crystal  symmetry  method  n(V 3d) per atom summed over filled states  DOS-weighted average of E − E_VBM over occupied V 3d states [eV]  n(O 2p) per atom summed over filled states  DOS-weighted average of E − E_VBM over occupied O 2p states [eV]
Mg2V3O8  C2/m  r²SCAN+U  2.9  -3.71  5.0  -3.93